Computed values

GGA-PBE predicts that ordered In0.5Al0.5As0.5P0.5 [Pmm2] has a unit-cell volume (4 atoms) of 100.8 Å³.

GGA-PBEsol gives CrTaO4 [Cmmm] a unit-cell volume of 128.4 Å³ and a number of atoms in the cell of 12.

GGA-PBE gives wurtzite AlN [P63mc] a unit-cell volume of 42.58 Å³, a number of formula units Z of 2 and a volume per atom of 10.65 Å³.

AM05+SOC gives NbAu2 [P6/mmm] a unit-cell volume of 49.92 Å³ and a number of formula units Z of 1.

r2SCAN+rVV10 predicts that alpha-Li3AlH6 has a unit-cell volume (hexagonal axes, 60 atoms) of 515.4 Å³ and a volume per atom of 8.590 Å³.

GAM predicts that Cu4AgGa [Cmmm] has a unit-cell volume (12 atoms) of 168.8 Å³.

GGA-PBEsol gives Zr3HfO8 [P-43m] a unit-cell volume of 131.3 Å³, a number of formula units Z of 1 and a volume per atom of 10.94 Å³.

r2SCAN+rVV10 gives Cs2SiI6 [Fm-3m] a unit-cell volume of 1466 Å³ and a number of atoms in the cell of 36.

r²SCAN predicts that IrCo2CuGa4 [R-3m] has a unit-cell volume (hexagonal axes) of 300.9 Å³, a number of atoms in the cell of 24 and a volume per atom of 12.54 Å³.

r²SCAN predicts that BaSrMgTeO6 [F-43m] has a unit-cell volume of 518.3 Å³ and a number of atoms in the cell of 40.

r²SCAN predicts that Chevrel phase CaMo6S8 has a unit-cell volume (hexagonal axes, 45 atoms) of 839.2 Å³ and a volume per atom of 18.65 Å³.

r²SCAN predicts that CoNi4Pt [Imma] has a unit-cell volume (Z = 4) of 275.8 Å³.

r2SCAN+rVV10 gives AgAlGeSe4 [I-4] a unit-cell volume (Z = 2) of 347.5 Å³ and a volume per atom of 24.82 Å³.

PET-OMat-S (machine-learned potential) gives Ba2SrLu4O9 [R32] a unit-cell volume (hexagonal axes, 48 atoms) of 771.4 Å³.

GGA-PBEsol predicts that LaNiZnGa [R3m] has a unit-cell volume (hexagonal axes) of 230.2 Å³ and a number of formula units Z of 3.

PBE+U predicts that Pb2V2O5(SeO3)2 [P-1] has a unit-cell volume of 506.3 Å³, a number of atoms in the cell of 34 and a volume per atom of 14.89 Å³.

r²SCAN predicts that Rb3PbNp2O9 [P-3m1] has a unit-cell volume of 241.8 Å³ and a number of atoms in the cell of 15.

r2SCAN+rVV10 gives Rb6C36ClF5 [Pm] a unit-cell volume (48 atoms) of 601.9 Å³.

HSE gives Pt5Ga [P2/m] a unit-cell volume (Z = 1) of 89.76 Å³ and a volume per atom of 14.96 Å³.

OFR2 predicts that TaV3Ge2C2 [P3m1] has a unit-cell volume of 98.38 Å³ and a number of atoms in the cell of 8.

GGA-PBE predicts that Nd3CoNi2Ga3 [P-62m] has a unit-cell volume of 173.5 Å³ and a number of atoms in the cell of 9.

r²SCAN predicts that CsThSnP3 [Cmcm] has a unit-cell volume of 782.2 Å³, a number of atoms in the cell of 24 and a volume per atom of 32.59 Å³.

r2SCAN+rVV10 predicts that Be2GeSiAs4 [P222_1] has a unit-cell volume of 307.0 Å³ and a number of formula units Z of 2.

GGA-PBE gives Co2Cu3Al [Fd-3m] a unit-cell volume (Z = 16) of 1197 Å³.

PET-OMat-S (machine-learned potential) predicts that Fe [I4/mmm] has a unit-cell volume of 22.62 Å³, a number of atoms in the cell of 2 and a volume per atom of 11.31 Å³.

r²SCAN predicts that AgBi3O6 [Cmc2_1] has a unit-cell volume (Z = 4) of 596.8 Å³.

r²SCAN gives Ti3FeAs2 [P21/m] a unit-cell volume of 180.6 Å³ and a number of atoms in the cell of 12.

GGA-PBEsol predicts that GaAl4As5 [Imm2] has a unit-cell volume of 456.2 Å³ and a number of formula units Z of 2.

GGA-PBEsol predicts that Rb2TlPO4 [I-42m] has a unit-cell volume of 308.9 Å³ and a number of formula units Z of 2.

GGA-PBE gives EuIn2 [P-3m1] a unit-cell volume (9 atoms) of 255.6 Å³.

r²SCAN gives Mg3N2 [P6_3/mmc] a unit-cell volume (10 atoms) of 125.1 Å³.

PET-OMAD-S (machine-learned potential) predicts that La2YFe3Si6 [C2/m] has a unit-cell volume (Z = 2) of 408.9 Å³ and a volume per atom of 17.04 Å³.